First-principles data

formula  space group  system  method  remark  result
(NH4)2Cu2P6O18·8H2O  P-1, #2  -  r2SCAN+U+rVV10  -  mean Bader charge (N) -1.18 e; mean Bader charge (H) 0.60 e; mean Bader charge (Cu) 1.38 e; mean Bader charge (P) 3.86 e; mean Bader charge (O) -1.46 e
Ni3Pt4  R3, #146  -  r²SCAN  -  magnetic moment 0.60 μB per atom
Hf2RuAu3  P4mm, #99  -  r²SCAN  -  interband ε2 (3 eV) 25; interband ε2 (5 eV) 11
Cr4Ga  I4/m, #87  -  SevenNet-l3i5 (machine-learned potential)  -  lowest optical phonon at the zone centre (negative if imaginary) 99.55 cm⁻¹
Ho2Cu2O5  Pna21, #33  -  r²SCAN  -  electron mass (along b) 5.2 m_e; electron mass (along a) 8.5 m_e
Ac2NiNpO8  P-1, #2  -  r2SCAN+U  -  electrons per atom (filled shells, Ni 3d) 8.0; band centre from the valence band top (filled shells, Ni 3d) -3.35 eV; electrons per atom (filled shells, Ac 6d) 1.0; band centre from the valence band top (filled shells, Ac 6d) -2.70 eV; electrons per atom (filled shells, Ac 5f) 0.4; band centre from the valence band top (filled shells, Ac 5f) -2.13 eV
HgCd2O3  R-3m, #166  conduction electrons  HSE06 + SOC  -  highest power factor over relaxation time (300 K) 2.0 ×10¹⁰ W/(m K² s); highest power factor over relaxation time (600 K) 5.4 ×10¹⁰ W/(m K² s); highest power factor over relaxation time (900 K) 9.9 ×10¹⁰ W/(m K² s)
Ag6GeF12  R-3, #148  -  HSE06  -  theoretical gap of one spin 3.61 eV
TiCrPd6  P4/mmm  -  r²SCAN  -  states at the Fermi level per eV per atom of its element (Ti 3d) 0.99; states at the Fermi level per eV per atom of its element (Cr 3d) 1.40; states at the Fermi level per eV per atom of its element (Pd 4d) 0.63
LaCoIn5  P4/mmm, #123  -  r²SCAN  -  quadrupole coupling size (Co) 5.18 MHz; highest NQR line (Co) 1.11 MHz
Cu2MnGeSe3Te  Cm, #8  -  PET-OMat-S (machine-learned potential)  -  volume 24.1 Å³ per atom
LiCa3OsO6  R-3c, #167  -  PBE0  in its own antiferromagnetic order  magnetic moment 0.00 μB per atom
Ga2CrS4  P-1, #2  calculated at 600 K  r2SCAN+rVV10  -  frequency below which heat is carried in 100 nm grains (50%) 79 cm-1; frequency below which heat is carried in 100 nm grains (90%) 131 cm-1
CdZnGe2As4  I-4, #82  -  r²SCAN  -  electrons per atom (filled shells, Cd 4d) 10; band centre from the valence band top (filled shells, Cd 4d) -8.58 eV; electrons per atom (filled shells, Zn 3d) 10; band centre from the valence band top (filled shells, Zn 3d) -7.06 eV; electrons per atom (filled shells, Ge 4s) 1.3; band centre from the valence band top (filled shells, Ge 4s) -9.54 eV
fingerite (Cu11V6O26)  -  -  r²SCAN  -  nearest neighbours (V–O) 1.64 Å; nearest neighbours (Cu–O) 1.86 Å
(111)-oriented Ru2HfSi surface  Fm-3m, #225  terminated by half a layer of Hf over Ru  r²SCAN  -  tensile surface stress averaged over directions 4.1 N/m
(110)-oriented Ba3Sc(CO3)F7 surface  Cmcm, #63  terminated by Ba over 3 F, from the bulk band edges  HSE06  -  surface electron affinity -0.54 eV
Pb2SeTe  P4/nmm, #129  under biaxial strain of +2.4% in the (001) plane  PBEsol  without LO-TO splitting  highest zone-center phonon 125 cm⁻¹
NaAg2SnCl8  P2/m, #10  -  r2SCAN+rVV10  -  volume 24.7 Å³ per atom
MoPd7  I4/mmm, #139  under biaxial strain of -2.25% in the (100) plane  PBEsol  -  volume 14.3 Å³ per atom
Li2InAlTe4  I-4  -  PET-MAD-S 1.6+D3(BJ) (machine-learned potential)  -  elastic constant C44 19.31 GPa; highest zone-centre vibration of the computed cell 344.1 cm⁻¹; Poisson's ratio (Hill average) 0.297; longitudinal speed of sound in a polycrystal 3.202 km/s; transverse speed of sound in a polycrystal 1.721 km/s; elastic Debye temperature 182.6 K
Eu3As2S8  R-3c, #167  -  r2SCAN+rVV10  -  bulk modulus 33 GPa
BaSr3Ni  I4mm, #107  -  r2SCAN+rVV10  -  resistivity times mean free path along worst axis 62.0 ×10⁻¹⁶ Ω m²
Cd3Zn4Se7  R3m  +2% biaxial strain in the (0001) plane  MACE-MPA-0+D3(BJ) (machine-learned potential)  without LO-TO splitting  highest zone-center phonon 224 cm⁻¹